* orthorhombic As$_{5}$Ga$_{4}$In$_{2}$P (Pmm2, No. 25), -1.2% strain applied along the [001] axis: TM calculated minimum direct energy gap 0.547 eV
* monoclinic barium gold neptunium oxide (BaAuNpO$_{6}$) (C2, No. 5): r²SCAN energy above the convex hull 162 meV/atom, cohesive energy of the solid 5.07 eV/atom, volumetric mass density 7.09 g/cm^3, formation energy with SOC -2.133 eV/atom
* triclinic B$_{5}$CaNa$_{3}$O$_{10}$ (P$\bar{1}$, No. 2): r²SCAN electron effective mass 0.57 m0
* tetragonal Rh$_{2}$Ag$_{3}$AuZn$_{6}$ intermetallic (I4mm, No. 107): PBEsol ΔH$_{f}$ -0.2 eV/atom
* PrOBr (P4/nmm), electrons: HSE06 S at carrier concentration 1e+18 cm⁻³ and T = 600 K -700 μV K⁻¹, S at carrier concentration 1e+19 cm⁻³ and T = 600 K -503 μV K⁻¹, S at carrier concentration 1e+20 cm⁻³ and T = 600 K -316 μV K⁻¹, S at carrier concentration 1e+21 cm⁻³ and T = 600 K -167 μV K⁻¹
* triclinic rubidium silver molybdenum bromide (RbAg$_{2}$MoBr$_{8}$) (P$\bar{1}$, No. 2): r2SCAN+U+rVV10 saturation magnetisation μ_0M_s 0.076 T, electron spin polarisation at ε$_{F}$ 38 %
* CaPbTe2 (R-3m): r2SCAN+rVV10 volume 33 Å^3/atom
* Cc Cu2SiSe3(010) on P-3m1 BaMg2As2(0001): r2SCAN+rVV10 work of separation 0.75 J/m2, shortest interatomic distance across the interface 2.35 Å, interfacial dipole energy 1.28 eV
* Na2Ge2S5 (Cmcm): r²SCAN Ge 4s orbital occupancy per atom 1.2, occupied Ge 4s band centre relative to the VBM -9.72 eV, Ge 4p orbital occupancy per atom 2.2, S 3p orbital occupancy per atom 4.7, occupied S 3p band centre relative to the VBM -1.72 eV
* orthorhombic gallium fluoride (GaF$_{3}$) (Cmcm, No. 63): r²SCAN B/G 1.00, speed of longitudinal sound waves 5.36 km s⁻¹, v$_{t}$ 3.51 km s⁻¹, mean sound speed 3.85 km s⁻¹, Debye characteristic temperature 481 K, minimum lattice thermal conductivity κ$_{min}$ 1.2 W/mK
* monoclinic calcium bismuth oxide (CaBi$_{4}$O$_{9}$) (P2/c, No. 13), F$_\text{O}$, 4g position (0.27, 0.05, 0.95), host decomposition products as atomic reservoirs: r2SCAN with HSE06 band edges (remark: further charges may be stable) formation energy for E$_{F}$ in the middle of the band gap 0.73 eV
* eta-CNb$_{4}$Ni$_{2}$: r²SCAN (remark: In frozen waves, with the same functional and other k-points, the mode nearest to the one at 51 cm⁻¹ lies at 62, so that frequency is doubtful) pressure dependence ∂ν$_{i}$/∂P of the highest-frequency vibration 3.7 cm-1/GPa, mode gamma of the highest-energy phonon 1.23, minimum mode Grüneisen parameter for frequencies at or above 50 cm-1 -2.8, bulk modulus (K) 219 GPa
* tetragonal Ni$_{6}$CuAgAl$_{4}$ intermetallic (I4/mmm, No. 139): PET-OMat-S (machine-learned potential) second-order elastic constant C$_{44}$ 101.6 GPa, Poisson's ratio ν$_{H}$ in the Hill approximation 0.374, longitudinal sound speed in the polycrystalline material 5.404 km s⁻¹, polycrystalline transverse sound velocity 2.426 km s⁻¹, Θ$_{D}$ (elastic) 353.4 K
* Ti$_{3}$Al(0001) [P6$_{3}$/mmc]/Ta$_{3}$N$_{5}$(110) [Cmcm]: r2SCAN+rVV10 shortest interatomic distance across the interface 1.92 Å, interfacial dipole energy 0.09 eV
* orthorhombic rubidium hafnium selenide (Rb$_{2}$HfSe$_{3}$) (Cmcm, No. 63): HSE06 calculated bandgap energy 2.3 eV
* orthorhombic mercury lead phosphide (HgPbP$_{14}$) (Pnma, No. 62), S$_\text{P}$, Wyckoff 8d, x = 0.14, y = 0.05, z = 0.14: r2SCAN with HSE06 band edges (remark: further charges may be stable) zero-phonon line for hole capture in charge state -1 1.44 eV, Franck–Condon relaxation energy on hole trapping by the -1 charge state 0.45 eV, average vibrational quantum for hole capture by a center of charge -1 15 meV, lower bound on the electron–phonon coupling strength (Huang–Rhys S) for hole capture at defect charge -1 30.8, classical barrier height E$_{b}$ for nonradiative h⁺ capture at q = -1 0.54 eV, emission peak energy for radiative hole capture in charge state -1 0.99 eV
* L21 Fe$_{2}$GaV: r²SCAN main Raman peak position 250 1/cm
* orthorhombic La$_{2}$Mg$_{4}$PdPt intermetallic (Amm2, No. 38): r²SCAN ρ × λ (worst axis) 44.4 ×10⁻¹⁶ Ω m²
* monoclinic Ga$_{2}$SSe$_{2}$ (Cc, No. 9), hole carriers: HSE06 + spin-orbit coupling maximum power factor divided by relaxation time at 300 K 5.7 ×10¹⁰ W/(m K² s), maximum power factor divided by relaxation time at 600 K 17 ×10¹⁰ W/(m K² s), maximum power factor divided by relaxation time at 900 K 26 ×10¹⁰ W/(m K² s)
* In2AsP (I-42d): r2SCAN+rVV10 in-plane (ab) hole effective mass 0.46 m0, m$_{h}$* along c 0.45 m0
* hexagonal Ca$_{2}$GeHg$_{2}$Si (P$\bar{6}$m2, No. 187): LDA (remark: without LO-TO splitting) highest phonon wavenumber at q = 0 (without LO–TO splitting) 280 1/cm
* tetragonal Cd$_{5}$S$_{4}$Te (I$\bar{4}$m2, No. 119), F$_\text{S}$, Wyckoff position 4f (0, 0.5, 0.05), growth conditions most favorable for the defect: r2SCAN+rVV10 with HSE06 band edges (remark: further charges may be stable) formation energy for E$_{F}$ in the middle of the band gap 0.86 eV
* RbCdAuS2 (Pcca), at 300 K: r2SCAN+rVV10 phononic part of the thermal conductivity 0.60 W/mK, isotope-pure lattice thermal conductivity (LTC) 0.61 W/mK, phonon thermal conductivity κ$_{ph}$ in grains of size 100 nm 0.53 W/mK, lattice component of thermal diffusivity 0.41 mm²/s, isochoric heat capacity Cv 1.47 MJ/(m³ K), anharmonic linewidth/frequency (heat-capacity-weighted, %) 4.7
* tetragonal BaLaMg$_{2}$Rh intermetallic (P4/mmm, No. 123): r²SCAN absorptive part ε$_{2}$ of the interband dielectric function averaged from 800 to 2500 nm 14